Crystal, Symmetry, Theory, Result
C14H14CuN4O6, P-1, r²SCAN+rVV10, second-order elastic constant C11 23.8 GPa; second-order elastic constant C12 8.6 GPa; second-order elastic constant C13 8.5 GPa; second-order elastic constant C22 81.2 GPa; second-order elastic constant C23 13.2 GPa; second-order elastic constant C33 23.5 GPa
H-type La2Si2O7, -, r2SCAN, second-order elastic constant C11 206 GPa; second-order elastic constant C12 82.2 GPa; second-order elastic constant C13 93.7 GPa; second-order elastic constant C22 219 GPa; second-order elastic constant C23 79.1 GPa; second-order elastic constant C33 196 GPa
CrV3S6, P-1, r2SCAN, second-order elastic constant C11 146 GPa; second-order elastic constant C12 33.8 GPa; second-order elastic constant C13 36.4 GPa; second-order elastic constant C22 137 GPa; second-order elastic constant C23 40.1 GPa; second-order elastic constant C33 121 GPa
Cs4U3Mo3O20, P1, r2SCAN, second-order elastic constant C24 -8.4 GPa; second-order elastic constant C25 6.1 GPa; second-order elastic constant C26 0.1 GPa; second-order elastic constant C34 -8.4 GPa; second-order elastic constant C35 11.2 GPa; second-order elastic constant C36 -0.3 GPa
MnZrSnO6, P42nm, r²SCAN+U and HSE06, second-order elastic constant C11 275 GPa; second-order elastic constant C12 187 GPa; second-order elastic constant C13 151 GPa; second-order elastic constant C33 438 GPa; second-order elastic constant C44 105 GPa; second-order elastic constant C66 208 GPa
MgPt7, Fm-3m, r2SCAN, second-order elastic constant C11 316 GPa; second-order elastic constant C12 204 GPa; second-order elastic constant C44 87.1 GPa
Bi3AuS5, C2/m, r²SCAN+rVV10, second-order elastic constant C44 5.4 GPa; second-order elastic constant C55 17.2 GPa; second-order elastic constant C66 29.2 GPa; second-order elastic constant C15 3.7 GPa; second-order elastic constant C25 4.0 GPa; second-order elastic constant C35 11.3 GPa
C15H10ClNO, P-1, r²SCAN+rVV10, second-order elastic constant C11 25.6 GPa; second-order elastic constant C12 8.9 GPa; second-order elastic constant C13 5.0 GPa; second-order elastic constant C22 17.3 GPa; second-order elastic constant C23 7.5 GPa; second-order elastic constant C33 44.4 GPa